I4/mmm Gd2BiO2(001) on Fm-3m CaO(100); r2SCAN+rVV10; shortest distance across 3.48 Å; interface dipole 0.740 eV
tungsten digermanide (WGe$_2$) (I4/mmm), substitutional Mn impurity at the Ge site, 1 out of 18; PBEsol; density of states within about 0.4 eV of the Fermi level 0.315 states/eV per atom; spin polarisation near the Fermi level 12.99 %; net spin moment of the cell 3.51 μB; largest spin moment on one atom 3.265 μB